Computed values

[r²SCAN+rVV10] Pb2Hg3CrO8 (P21/c): density = 8.76 g/cm³, energy above competing phases = 0 meV/atom, cohesive energy = 3.66 eV/atom
[DFT (PBE)] Ba2SiO4 (P2_1/m): formation energy = -2.93 eV/atom; vs experiment: Ba2SiO4 (Pnma): formation enthalpy -2287.8 kJ/mol (298 K)
[r2SCAN meta-GGA] BaV3Te3 (P2_1/m): density = 6.11 g/cm³, cohesive energy = 4.19 eV/atom
[r²SCAN, averaged at 300 K] YAgSe2 (P2_12_12_1): mean hole mass = 0.61 mₑ
[r2SCAN meta-GGA] NiRe2O6 (P4_2/mnm): density = 9.47 g/cm³, states at Fermi level = 0.39 per eV per atom
[r2SCAN meta-GGA] rhombohedral CdUO4: density = 9.12 g/cm³, energy above competing phases = 17 meV/atom, cohesive energy = 5.62 eV/atom
[DFT (PBEsol)] YZnSn (P6_3/mmc): formation energy = -0.60 eV/atom
[r2SCAN meta-GGA] W4FeNiB4 (P4/mnc): density = 14.25 g/cm³, cohesive energy = 6.96 eV/atom, states at Fermi level = 0.385 per eV per atom
[an independent-particle absorption spectrum (r²SCAN, shifted to G0W0's gap)] Sr(PF6)Cl (P4/nmm), gap: G0W0, wavelength: 157, thickness: 500: theoretical height of the onset of absorption above the band gap = 0.04 eV, refractive index at 157 nm = 1.55, birefringence at 157 nm = 0.031
[r²SCAN+rVV10] Cs4KBr5 (P4/mmm): formation energy = -2.03 eV/atom
[r2SCAN meta-GGA] Li6MgBr6Cl2 (Cm): static dielectric constant = 4.7
[r²SCAN+rVV10] NaPb2IO6 (P2_1/c): largest Brillouin figure n⁷p²/ρv = 252.5 10⁻⁹ m² s/kg, change of the mean refractive index with pressure = 7.26 10⁻³ per GPa, largest stress-optic coefficient = 23.23 per TPa, largest acousto-optic figure of merit for longitudinal sound = 21.7 10⁻¹⁵ s³/kg
[DFT (PBEsol)] AlGaO3 (R3c): shear modulus (Hill average) = 122.9 GPa, Young's modulus (Hill average) = 312.8 GPa, elastic constant C11 = 425.9 GPa, elastic constant C12 = 168.2 GPa, elastic constant C13 = 122.7 GPa, elastic constant C33 = 393.2 GPa
[LDA (VWN)] BaSrF2I2 (Imma): mean electron effective mass = 0.33 m_e
[r2SCAN meta-GGA] NaSb (P21/c): theoretical band gap = 0.70 eV; vs experiment: band gap 0.82 eV
[HSE06 hybrid DFT] Ba3Al3SiGe2H3 (R3) (remark: doubtful: it includes the strain energy of another functional's geometry): energy of mixing from BaAlGeH and BaAlSiH in the P3m1 structure = -0.157 meV/atom